Calculated properties

Calculations on AuNScTi<sub>2</sub> in P4/mmm, #123 with r2SCAN yield a field gradient Vzz (Sc) of -4.96 ×10²¹ V/m², a field gradient's asymmetry (Sc) of 0.05, a quadrupole coupling size (Sc) of 26.4 MHz, a highest NQR line (Sc) of 5.65 MHz, a field gradient Vzz (Ti) of -8.90 ×10²¹ V/m² and a field gradient's asymmetry (Ti) of 0.26.